1. Co$_2$PdSi$_6$ (Immm, No. 71): PBE cell volume 249.8 Å³, number of atoms in the cell 18, volume per atom 13.88 Å³
2. Ga$_2$Al$_3$P$_4$As (Imm2, No. 44): PBEsol unit cell volume 415.9 Å³, number of formula units Z 2
3. SiC (C2/m): GFN1-xTB (tight binding) conventional cell volume (16 atoms) 184.9 Å³
4. V$_2$Co$_3$Al (P4/mmm, No. 123): r²SCAN cell volume 71.24 Å³, number of formula units Z 1
5. Ti$_4$IrAu (P4/mmm, No. 123): HISS conventional cell volume 95.59 Å³, number of atoms in the cell 6
6. ScAl3C3 (P63/mmc): r²SCAN volume of the unit cell (Z = 2) 161.7 Å³
7. MgYNi$_2$Ga$_2$ (P$\bar{3}$m1, No. 164): r²SCAN+rVV10 unit cell volume (6 atoms) 98.42 Å³
8. SrLaNO (R3m): r²SCAN unit cell volume (hexagonal axes) 217.7 Å³, number of formula units Z 3
9. MgLuCu$_2$ (P4/mmm, No. 123): WC cell volume V (Z = 1) 68.46 Å³
10. MgBr$_2$ (R$\bar{3}$m, No. 166): r²SCAN+rVV10 unit cell volume (hexagonal axes, 9 atoms) 238.0 Å³
11. Rh$_2$TiIn (Fm$\bar{3}$m, No. 225): r²SCAN cell volume 248.3 Å³, number of atoms in the cell 16
12. TiAg$_5$Hg (Pmma, No. 51): r²SCAN cell volume (28 atoms) 497.3 Å³